DFT results

| Formula | Space group | Case | Theory | Seebeck coefficient at 900 K (doping 1e+18 per cm³) [μV/K] | Seebeck coefficient at 900 K (doping 1e+19 per cm³) [μV/K] | Seebeck coefficient at 900 K (doping 1e+20 per cm³) [μV/K] | Seebeck coefficient at 900 K (doping 1e+21 per cm³) [μV/K] |
|---|---|---|---|---|---|---|---|
| Sr$_{2}$InTaO$_{6}$ | No. 87 | holes | r2SCAN+SOC | 901 | 702 | 504 | 308 |